Calculated properties

crystal; symmetry; case; method; remark; maximum PF/τ at 300 K [×10¹⁰ W/(m K² s)]; maximum PF/τ at 600 K [×10¹⁰ W/(m K² s)]; maximum PF/τ at 900 K [×10¹⁰ W/(m K² s)]
strontium lithium nitridoaluminate; P-1; p-type conduction; HSE06 + spin-orbit coupling; -; 7.9; 15; 19
CuAu-ordered GaSb0.5As0.5; P-4m2; negative charge carriers (e⁻); r2SCAN + spin-orbit coupling; The undoped crystal's own electrons and holes change the coefficient by 10 μV/K or more up to 10¹⁸ per cm³ at 600 K and up to 10¹⁹ at 900 K, and the second set's often at heavier doping and lower temperature too. Those values hang on the gap, and on giving electrons and holes the same relaxation time. r2SCAN usually makes a gap too narrow. HSE06 gives these bands a gap of 0.47 eV; 3.4; 12; 29